CaZrAs (P4/nmm, tetragonal) was studied in DFT-r2SCAN, where its elastic stiffness C11 equals 127 GPa, its elastic stiffness C12 equals 70.3 GPa, its elastic stiffness C13 equals 32.9 GPa, its elastic stiffness C33 equals 131 GPa, its elastic stiffness C44 equals 47.0 GPa and its elastic stiffness C66 equals 60.2 GPa. C17H13NO4 (P21, monoclinic) was studied in r2SCAN+rVV10 shifted to the HSE06 gap, where its nb(589 nm) equals 1.71, its principal refractive index at 589 nm (axis close to the bc-plane normal) equals 1.93 and its index of refraction at 589 nm for light polarized 4° from the c-axis equals 2.22.